Q: What does r2SCAN give for BaNbAsO6 (space group No. 149)?
A: The B_0 is 104 GPa.